{"formula": "monoclinic La₅In₃", "sg": "C2/c, #15", "xc": "r²SCAN", "length of lattice vector a [Å]": 14.41, "b lattice parameter [Å]": 12.95, "unit cell dimension c [Å]": 6.322}
{"formula": "PdPt3Ge4", "sg": "Pm", "xc": "PET-MAD-S 1.6 (machine-learned potential)", "formation energy per atom [eV atom⁻¹]": -0.46}